## SrAuSi [No. 119]
r2SCAN results
volume of the conventional unit cell: 292.2 Å³
number of formula units Z: 4

## La2PdS5 [No. 55]
r²SCAN+rVV10 results
volume of the conventional unit cell (Z = 2): 341.9 Å³

## vacancy-ordered double perovskite cesium tellurium bromide [No. 225]
r²SCAN+rVV10 results
volume of the conventional unit cell (36 atoms): 1283 Å³

## Ca2Ni [No. 2]
PBEsol results
volume of the conventional unit cell (Z = 2): 166.1 Å³

## IrGaAl2 [Cmcm]
HISS results
volume of the conventional unit cell: 240.7 Å³
number of atoms in the cell: 16

## Na2LaAgI6 [No. 164]
PBEsol results
volume of the conventional unit cell: 568.1 Å³
number of atoms in the cell: 10

## MgZn2Se3 [Cmc21]
HSE06 results
volume of the conventional unit cell (24 atoms): 581.5 Å³

## rock-salt HfC [Fm-3m]
r²SCAN+rVV10 results
volume of the conventional unit cell: 99.28 Å³
number of atoms in the cell: 8

## FrHO [No. 36]
PET-MAD-S 1.6 (machine-learned potential) results
remark: doubtful: it relaxed to a cell whose proportions differ from the given one's by over 8%
volume of the conventional unit cell (Z = 4): 236.0 Å³

## Rh2Ga9 [I4/m]
r2SCAN results
volume of the conventional unit cell (Z = 2): 380.8 Å³

## MgGa2Te4 [No. 42]
PET-OMat-S (machine-learned potential) results
volume of the conventional unit cell (Z = 4): 927.9 Å³

## TaVGe [No. 74]
r²SCAN+SOC results
volume of the conventional unit cell (12 atoms): 179.8 Å³